Calculated properties

Within r2SCAN+U, C1 Li3 Mn1 O7 Si1 in No. 11 is found to have a per-atom electron population of the occupied Mn(3d) states of 4.9, a VBM-referenced center of mass of the occupied Mn 3d partial DOS of -3.50 eV, a per-atom electron population of the occupied Si(3p) states of 0.9, a VBM-referenced center of mass of the occupied Si 3p partial DOS of -4.82 eV, a per-atom electron population of the occupied C(2p) states of 1.4 and a VBM-referenced center of mass of the occupied C 2p partial DOS of -6.58 eV.